Calculated properties

With DFT (PBEsol), we obtain for Au4InSn2 (space group Pbam) a lowest optical phonon at the zone centre (negative if imaginary) of 25.50 cm⁻¹.